Simulation summary

Ti2Pd3 [Cmcm, No. 63] / r2SCAN / EPC constant λ: 0.40 / partial λ of the lowest three phonon branches relative to λ_tot: 34 % / superconducting transition temperature: 0.22 K / superconducting critical temperature Tc (anisotropic calculation): 0.29 K / critical temperature Tc estimated with McMillan's equation: 0.27 K / superconducting transition temperature from the Allen–Dynes formula: 0.28 K
rock-salt HfN / r2SCAN / EPC constant λ: 0.96 / partial λ of the lowest three phonon branches relative to λ_tot: 72 % / superconducting transition temperature: 13 K / superconducting critical temperature Tc (anisotropic calculation): 14 K / critical temperature Tc estimated with McMillan's equation: 14 K / superconducting transition temperature from the Allen–Dynes formula: 15 K; vs experiment: superconducting temperature 6.2 K
Ti4AuInN2 [P-6m2] / r2SCAN / EPC constant λ: 0.38 / partial λ of the lowest three phonon branches relative to λ_tot: 22 % / superconducting transition temperature: 0.27 K / superconducting critical temperature Tc (anisotropic calculation): 0.32 K / critical temperature Tc estimated with McMillan's equation: 0.34 K / superconducting transition temperature from the Allen–Dynes formula: 0.35 K
gamma-CuTi-type ZrAg / r2SCAN / EPC constant λ: 0.28 / partial λ of the lowest three phonon branches relative to λ_tot: 35 % / superconducting transition temperature: 0.00 K / superconducting critical temperature Tc (anisotropic calculation): 0.00 K / phonon-enhanced Sommerfeld coefficient: 3.3 mJ/(K² mol of formula units) / electronic density of states N(EF) for both spin directions: 0.55 per eV per atom
Pr4C2Cl5 [Immm] / r2SCAN / EPC constant λ: 0.42 / partial λ of the lowest three phonon branches relative to λ_tot: 38 % / critical temperature for superconductivity with the 4f electrons treated as nonmagnetic: 0.25 K / anisotropic superconducting Tc neglecting 4f magnetic moments: 0.40 K / McMillan Tc neglecting 4f magnetic moments: 0.30 K / superconducting transition temperature from the Allen–Dynes equation without 4f moments: 0.30 K
HfAl4C4 [P-3m1, No. 164] / r2SCAN / EPC constant λ: 0.26 / partial λ of the lowest three phonon branches relative to λ_tot: 23 % / superconducting transition temperature: 0.00 K / superconducting critical temperature Tc (anisotropic calculation): 0.10 K / phonon-enhanced Sommerfeld coefficient: 2.3 mJ/(K² mol of formula units) / electronic density of states N(EF) for both spin directions: 0.09 per eV per atom
Zr5CSb3 [P63/mcm, No. 193] / PBEsol+SOC / EPC constant λ: 0.60 / partial λ of the lowest three phonon branches relative to λ_tot: 6 % / superconducting transition temperature: 3.1 K / superconducting critical temperature Tc (anisotropic calculation): 3.6 K / critical temperature Tc estimated with McMillan's equation: 3.5 K / superconducting transition temperature from the Allen–Dynes formula: 3.6 K
Ir2ZnAl [P4/mmm] / r2SCAN / EPC constant λ: 0.12 / partial λ of the lowest three phonon branches relative to λ_tot: 46 % / superconducting transition temperature: 0.00 K / superconducting critical temperature Tc (anisotropic calculation): 0.00 K / phonon-enhanced Sommerfeld coefficient: 2.3 mJ/(K² mol of formula units) / electronic density of states N(EF) for both spin directions: 0.22 per eV per atom
GaZr3N2 [P63/mmc, No. 194] / r2SCAN / EPC constant λ: 0.62 / partial λ of the lowest three phonon branches relative to λ_tot: 12 % / superconducting transition temperature: 4.4 K / superconducting critical temperature Tc (anisotropic calculation): 5.0 K / critical temperature Tc estimated with McMillan's equation: 5.1 K / superconducting transition temperature from the Allen–Dynes formula: 5.2 K
β-NiAl / r2SCAN / EPC constant λ: 0.27 / partial λ of the lowest three phonon branches relative to λ_tot: 82 % / superconducting transition temperature: 0.00 K / superconducting critical temperature Tc (anisotropic calculation): 0.00 K / phonon-enhanced Sommerfeld coefficient: 2.4 mJ/(K² mol of formula units) / electronic density of states N(EF) for both spin directions: 0.39 per eV per atom
Ti3GaC2 [P63/mmc] / r2SCAN / EPC constant λ: 0.23 / partial λ of the lowest three phonon branches relative to λ_tot: 28 % / superconducting transition temperature: 0.00 K / superconducting critical temperature Tc (anisotropic calculation): 0.00 K / phonon-enhanced Sommerfeld coefficient: 4.8 mJ/(K² mol of formula units) / electronic density of states N(EF) for both spin directions: 0.28 per eV per atom
1T-TiTe2 [P-3m1] / r2SCAN / EPC constant λ: 0.29 / partial λ of the lowest three phonon branches relative to λ_tot: 20 % / superconducting transition temperature: 0.00 K / superconducting critical temperature Tc (anisotropic calculation): 0.00 K / phonon-enhanced Sommerfeld coefficient: 3.6 mJ/(K² mol of formula units) / electronic density of states N(EF) for both spin directions: 0.39 per eV per atom
KAu5 [P6/mmm, No. 191] / r2SCAN / EPC constant λ: 0.31 / partial λ of the lowest three phonon branches relative to λ_tot: 33 % / superconducting transition temperature: 0.00 K / superconducting critical temperature Tc (anisotropic calculation): 0.00 K / phonon-enhanced Sommerfeld coefficient: 4.2 mJ/(K² mol of formula units) / electronic density of states N(EF) for both spin directions: 0.22 per eV per atom
Nb6AlTe [Pm-3, No. 200] / PBEsol+SOC / EPC constant λ: 1.36 / partial λ of the lowest three phonon branches relative to λ_tot: 15 % / superconducting transition temperature: 22 K / superconducting critical temperature Tc (anisotropic calculation): 23 K / critical temperature Tc estimated with McMillan's equation: 21 K / superconducting transition temperature from the Allen–Dynes formula: 22 K
TaGa3 [I4/mmm] / PBEsol+SOC / EPC constant λ: 0.15 / partial λ of the lowest three phonon branches relative to λ_tot: 36 % / superconducting transition temperature: 0.00 K / superconducting critical temperature Tc (anisotropic calculation): 0.00 K / phonon-enhanced Sommerfeld coefficient: 1.7 mJ/(K² mol of formula units) / electronic density of states N(EF) for both spin directions: 0.16 per eV per atom
Sr2Pt2Cu [Immm, No. 71] / r2SCAN / EPC constant λ: 0.20 / partial λ of the lowest three phonon branches relative to λ_tot: 42 % / superconducting transition temperature: 0.00 K / superconducting critical temperature Tc (anisotropic calculation): 0.00 K / phonon-enhanced Sommerfeld coefficient: 4.4 mJ/(K² mol of formula units) / electronic density of states N(EF) for both spin directions: 0.31 per eV per atom